Q: What does BLYP give for B2 LuPd?
A: The volume of the unit cell (2 atoms) is 42.64 Å³.

Task: estimate the PET-OMat-S (machine-learned potential) result for MgCd2S2Se (P3m1).
Answer: volume of the unit cell 158.2 Å³, number of atoms in the cell 6 and volume per atom 26.36 Å³

Task: estimate the DFT-PBEsol result for PbSi₃O₈ (P2/m).
Answer: unit cell volume 111.0 Å³ and number of atoms in the cell 12

Q: What does DFT (r2SCAN) give for Sr2NiCu3Sb4 (P-4m2)?
A: The cell volume V (10 atoms) is 220.1 Å³.

Q: What does r²SCAN+U give for Co₂GeO₅ (Pnma)?
A: The cell volume V (Z = 4) is 359.4 Å³ and the volume per atom is 11.23 Å³.

Task: estimate the DFT-PBEsol result for InGa₃SbAs₃ (Pm).
Answer: volume of the conventional unit cell 203.2 Å³ and number of formula units Z 1

Task: estimate the DFT (r2SCAN) result for cubic SrTiO3 (Pm-3m).
Answer: conventional cell volume 59.97 Å³ and number of atoms in the cell 5

Q: What does DFT (r2SCAN) give for NaPt₄CdB₂ (I4̄2m)?
A: The conventional cell volume is 298.6 Å³, the number of atoms in the cell is 16 and the volume per atom is 18.66 Å³.

Q: What does OFR2 give for Mn₅S₆ (P3̄1c) (remark: not the ground state; doubtful)?
A: The unit cell volume is 319.6 Å³ and the number of formula units Z is 2.

Task: estimate the DFT-PBEsol result for Rb₂NaRhI₅Br (Cm).
Answer: unit cell volume 781.8 Å³ and number of atoms in the cell 20

Task: estimate the PBE0 result for Nd2Ti2O7 (P21).
Answer: volume of the conventional unit cell 542.5 Å³ and number of formula units Z 4

Task: estimate the optB88-vdW result for Mg2Pd2Sn (Immm).
Answer: volume of the conventional unit cell 196.3 Å³ and number of atoms in the cell 10

Q: What does SevenNet-l3i5 (machine-learned potential) give for La2IrIn8 (P4/mmm)?
A: The volume of the unit cell is 282.0 Å³, the number of atoms in the cell is 11 and the volume per atom is 25.63 Å³.

Task: estimate the DFT (r2SCAN) result for SrIrF₅ (C2/c).
Answer: volume of the conventional unit cell 467.6 Å³ and number of formula units Z 4

Q: What does MACE-MPA-0 (machine-learned potential) give for Ru₇Al (P6̄m2)?
A: The unit-cell volume is 111.3 Å³ and the number of formula units Z is 1.

Task: estimate the DFT-PBEsol result for Sc2PN (P4/mmm).
Answer: volume of the unit cell 59.08 Å³, number of atoms in the cell 4 and volume per atom 14.77 Å³

Task: estimate the r²SCAN+U result for Ba₁₆CuV₇F₄₈ (P1̄).
Answer: unit cell volume (Z = 1) 1236 Å³

Q: What does hybrid DFT (HSE06) give for B1 tantalum monocarbide?
A: The unit cell volume (Z = 4) is 88.04 Å³.

Task: estimate the r²SCAN+U result for KLiNp₂Cl₈ (P1̄).
Answer: cell volume V (12 atoms) 364.7 Å³

Task: estimate the MACE-MPA-0 (machine-learned potential) result for K₃RbSeTe₄ (R3m).
Answer: unit cell volume (hexagonal axes, Z = 3) 1226 Å³ and volume per atom 45.41 Å³

Task: estimate the GFN1-xTB (tight binding) result for AlB₃NP₃ (Pm).
Answer: cell volume 99.60 Å³ and number of atoms in the cell 8

Q: What does HSE06+D3 give for C₆H₁₂N₃OP (R3m)?
A: The volume of the conventional unit cell (hexagonal axes, 69 atoms) is 542.0 Å³.

Task: estimate the DFT (r2SCAN) result for Zr₅Sn₂Ge₂ (Cmce).
Answer: unit-cell volume (Z = 4) 773.3 Å³ and volume per atom 21.48 Å³

Q: What does SevenNet-0 (machine-learned potential) give for VIr₇ (Fm3̄m)?
A: The cell volume (32 atoms) is 461.6 Å³.

Q: What does DFT-PBE give for FeB-type hafnium monosilicide?
A: The unit cell volume is 136.8 Å³ and the number of atoms in the cell is 8.

Q: What does DFT (r2SCAN) give for Mo3Cu2 (I4/mmm)?
A: The unit cell volume (Z = 2) is 141.4 Å³ and the volume per atom is 14.14 Å³.

Q: What does EAM (force field) give for Pt₅Cu₄ (I4/mmm)?
A: The unit cell volume is 235.2 Å³ and the number of formula units Z is 2.

Q: What does DFT-PBE give for Zn₆STe₅ (Cm)?
A: The unit cell volume (24 atoms) is 663.4 Å³.

Q: What does DFT (r2SCAN) give for NaBaCoFeO₄ (Pc)?
A: The unit cell volume (16 atoms) is 241.9 Å³.

Q: What does rev-vdW-DF2 give for Ta₅Co₄Mo (P4/mmm)?
A: The cell volume V is 145.4 Å³ and the number of atoms in the cell is 10.

Q: What does DFT (LDA) give for ZrCuGe (P6₃/mmc)?
A: The conventional cell volume is 93.93 Å³ and the number of formula units Z is 2.

Q: What does DFT (r2SCAN) give for ScCuOS (P4/nmm)?
A: The unit cell volume (8 atoms) is 108.6 Å³ and the volume per atom is 13.58 Å³.